Computed values

Task: estimate the r2SCAN meta-GGA result for the (105) HfTa4Mo5 surface [P4/mmm].
Answer: E_vac − E_F 4.64 eV

Q: What does r2SCAN meta-GGA give for the (103) CaRh2P2 surface [I4/mmm] (outermost layer Rh, subsurface P)?
A: The E_vac − E_F is 3.66 eV.

Q: What does r2SCAN meta-GGA give for the (111) V3Fe surface [Pm-3n] (outermost layer 3 V, subsurface Fe)?
A: The E_vac − E_F is 3.79 eV.

Q: What does DFT (PBEsol) give for the (110) Sc2PdAg surface [Fm-3m] (4.7 Å film)?
A: The E_vac − E_F is 3.50 eV.

Task: estimate the HSE06 hybrid DFT result for the (100) Y2Rh2Au surface [P4/mbm] (3.6 Å film) (remark: doubtful).
Answer: E_vac − E_F 3.27 eV

Task: estimate the HSE03 result for a sheet of TaMoS2Te2 [Pm] (2 layers) (remark: doubtful).
Answer: E_vac − E_F 5.19 eV

Q: What does r2SCAN meta-GGA give for the (01-12) ScSnO2 surface [R-3m] (outermost layer O, subsurface ScSn)?
A: The E_vac − E_F is 3.83 eV.

Task: estimate the r2SCAN meta-GGA result for the (3-1-21) Lu6Pt7Cu surface [R-3].
Answer: E_vac − E_F 3.76 eV

Task: estimate the r2SCAN meta-GGA result for the (001) surface of SmAgAs2 [P4/nmm] (ending in 2 As over Sm).
Answer: E_vac − E_F 5.86 eV

Task: estimate the r2SCAN meta-GGA result for the (331) ordered IrGa0.5Al0.5 surface [Fm-3m].
Answer: E_vac − E_F 4.85 eV

Q: What does r2SCAN meta-GGA give for the (001) AuSnIrS3 surface [Cmcm] (outermost layer half a layer of AuSnS, subsurface S)?
A: The E_vac − E_F is 5.01 eV.

Task: estimate the r2SCAN meta-GGA result for the (111) inverse perovskite Tb3InN surface (outermost layer half a layer of N, subsurface Tb3In).
Answer: E_vac − E_F 3.88 eV

Task: estimate the BEEF-vdW result for the (100) ScNi2Ge2 surface [I4/mmm] (3.9 Å film).
Answer: E_vac − E_F 4.59 eV

Q: What does DFT (PBEsol) give for the (100) SrLaNiO4 surface [I4mm] (3.8 Å film)?
A: The E_vac − E_F is 3.66 eV.

Task: estimate the r2SCAN meta-GGA result for the (201) V6CoNi surface [Pm-3] (no spin).
Answer: E_vac − E_F 4.19 eV

Task: estimate the r2SCAN meta-GGA result for the (131) Sc6AsS5 surface [C2/m] (outermost layer Sc6AsS5, subsurface Sc6AsS5).
Answer: E_vac − E_F 2.85 eV

Task: estimate the r2SCAN meta-GGA result for the (101) ZrNbO4 surface [I41md] (outermost layer half a layer of Nb, subsurface O and NbO2).
Answer: E_vac − E_F 3.60 eV

Task: estimate the EV93 result for the (11-20) Y2SnC surface [P63/mmc] (5.4 Å film).
Answer: E_vac − E_F 2.43 eV

Q: What does r²SCAN+rVV10 give for the (312) CaIn surface [I4/mmm]?
A: The E_vac − E_F is 3.24 eV.

Task: estimate the r2SCAN meta-GGA result for the (111) surface of MgCu4Sn [F-43m] (ending in Sn over Cu).
Answer: E_vac − E_F 4.70 eV

Task: estimate the HISS result for an Al-on-Fe substitution in a sheet of Fe2Ga2S5 (1 in 8) (remark: not the ground state; doubtful: this k-mesh is coarse for a metal).
Answer: E_vac − E_F 3.20 eV

Q: What does r2SCAN meta-GGA give for the (001) surface of Fe2Al3Si3 [P21/c] (ending in half a plane of Si over 2 Al)?
A: The E_vac − E_F is 4.44 eV.

Task: estimate the r2SCAN meta-GGA result for the (110) L12 ScAl3 surface (outermost layer ScAl, subsurface 2 Al).
Answer: E_vac − E_F 3.64 eV

Q: What does r2SCAN meta-GGA give for the (100) surface of Sc2Rh5ZnB2 [P4/mbm] (ending in Sc over Rh)?
A: The E_vac − E_F is 4.21 eV.